Calculations on Ba1 O2 Sr1 in R-3m, no. 166 with r2SCAN meta-GGA yield a unit cell volume (hexagonal axes) of 229.8 Å³ and a number of formula units Z of 3.
Calculations on Bi1 Ca1 Cl1 O2 in I4mm, no. 107 with r2SCAN+rVV10 yield a conventional cell volume of 181.9 Å³ and a number of formula units Z of 2.
Calculations on Al7 Nb3 Ru2 in Fmmm, no. 69 with DFT (PBEsol) yield a cell volume of 733.9 Å³ and a number of atoms in the cell of 48.
With r2SCAN+U, we obtain for Mo1 O6 Te1 in Pc, no. 7 a unit-cell volume (16 atoms) of 193.3 Å³.
Calculations on L12 ScGa3 in Pm-3m with DFT (PBEsol) yield a conventional cell volume of 66.61 Å³ and a number of formula units Z of 1.
With PET-MAD-S 1.6 (machine-learned potential), we obtain for TaAsO5 in Pnma a conventional cell volume (Z = 4) of 441.8 Å³.
Calculations on Al1 N2 Y1 in P3m1, no. 156 with DFT-LDA yield a unit-cell volume (4 atoms) of 55.01 Å³ and a volume per atom of 13.75 Å³.
With MACE-MPA-0 (machine-learned potential), we obtain for O9 Pb3 Sn1 Ti1 Zr1 in Cm, no. 8 a volume of the unit cell of 434.3 Å³, a number of atoms in the cell of 30 and a volume per atom of 14.48 Å³.